According to a hydrogen-like model (on r²SCAN+rVV10's band mass), interstitial Na in Ag2In2Se3S (space group C2) (remark: a hydrogen-like estimate) has a defect's donor level, below the conduction-band bottom of 0.01 eV and a defect's deepest level, from the nearer band edge of 0.01 eV.
At the r²SCAN, against HSE06's band edges level, substitutional Sb on the W site (SbW) in monoclinic tungsten(VI) oxide (space group P21/c) shows a defect's donor level, below the conduction-band bottom of 2.00 eV, a defect's acceptor level, above the valence-band top of 0.90 eV and a defect's deepest level, from the nearer band edge of 0.90 eV.
At the r²SCAN, against HSE06's band edges level, interstitial Ni in β-TaON (space group P21/c) shows a defect's donor level, below the conduction-band bottom of 1.15 eV and a defect's deepest level, from the nearer band edge of 1.54 eV.
According to r²SCAN, against HSE06's band edges, interstitial Co (Co_i) in Sr3Ga2O6 (space group I4/mmm) has a defect's donor level, below the conduction-band bottom of 0.29 eV and a defect's deepest level, from the nearer band edge of 0.44 eV.
According to r²SCAN, against HSE06's band edges, Cu on Mg's site in Bi2MgO5 (space group Pbca) has a defect's donor level, below the conduction-band bottom of 0.90 eV and a defect's deepest level, from the nearer band edge of 0.76 eV.
According to r²SCAN, against HSE06's band edges, substitutional Cr on the Ge site (CrGe) in SrGe4O9 (space group P321) has a defect's donor level, below the conduction-band bottom of 3.00 eV, a defect's deepest level, from the nearer band edge of 2.21 eV and a defect's acceptor level, above the valence-band top of 3.87 eV.
According to a hydrogen-like model (on r²SCAN's band mass), interstitial Cu (Cu_i) in ordered BeSn0.5Si0.5P2 (space group I-4) (remark: a hydrogen-like estimate) has a defect's donor level, below the conduction-band bottom of 0.04 eV and a defect's deepest level, from the nearer band edge of 0.04 eV.
At the a hydrogen-like model (on r²SCAN's band mass) level, interstitial Na (Na_i) in chalcopyrite ZnGeSb2 (space group I-42d) (remark: a hydrogen-like estimate) shows a defect's donor level, below the conduction-band bottom of 0.00 eV and a defect's deepest level, from the nearer band edge of 0.00 eV.